Calculated properties

LiNaRb<sub>2</sub>Te<sub>2</sub> (P-4m2)
functional: HSE06
cell volume V (6 atoms): 211.8 Å³

GeZrO<sub>4</sub> (R-3m)
functional: PBEsol
cell volume V (hexagonal axes, 18 atoms): 180.2 Å³
volume per atom: 10.01 Å³

L21 InAg<sub>2</sub>Y
functional: HSE06
cell volume: 339.6 Å³
number of atoms in the cell: 16

CaC<sub>2</sub> (I4/mmm)
functional: SevenNet-0+D3(BJ) (machine-learned potential)
cell volume (6 atoms): 93.78 Å³

samarium scandium oxide Sm3ScO6 (#148)
functional: r2SCAN
volume of the unit cell (hexagonal axes, 60 atoms): 904.2 Å³
volume per atom: 15.07 Å³

Hg<sub>3</sub>CdS<sub>2</sub>TeSe (Amm2)
functional: Stillinger-Weber (force field)
volume of the unit cell: 445.0 Å³
number of formula units Z: 2

Dy-Co-Al compound DyCoAl2 (#63)
functional: PET-OMat-S (machine-learned potential)
unit cell volume: 281.6 Å³
number of formula units Z: 4
volume per atom: 17.60 Å³

BaRh3Ge2 (P6/mmm)
functional: LDA
cell volume V (Z = 1): 105.2 Å³

Pd<sub>3</sub>NiMn<sub>4</sub> (I4/mmm)
functional: PBEsol
remark: not the ground state
cell volume V: 221.0 Å³
number of formula units Z: 2
volume per atom: 13.81 Å³

rock-salt ZrN (Fm-3m)
functional: PBE
conventional cell volume (Z = 4): 96.34 Å³
volume per atom: 12.04 Å³

Re<sub>2</sub>Lu<sub>5</sub>C<sub>7</sub> (Cmmm)
functional: r2SCAN
cell volume V: 371.8 Å³
number of formula units Z: 2

SiSSe (Pmm2)
functional: rev-vdW-DF2
unit-cell volume: 68.56 Å³
number of formula units Z: 1